DFT results

a-Si19.9Sr17.9Ti2.8O51N8.3 by r2SCAN (remark: a learned potential made the glass) → formation energy per atom -2.865 eV per atom
amorphous Si82Ta18 oxynitride with 11% N by r2SCAN (remark: a learned potential made the glass) → formation energy per atom -2.659 eV per atom
a-Se-Te-Ge-Si-Ga (19.1 at.% Te, 19 at.% Ge, 9 at.% Si and 6 at.% Ga, balance Se) by r2SCAN+D3 (remark: a learned potential made the glass) → formation energy per atom -0.227 eV per atom
a-Te-Si-Sb (20 at.% Si and 8 at.% Sb, balance Te) by r2SCAN+D3 (remark: a learned potential made the glass) → formation energy per atom 0.025 eV per atom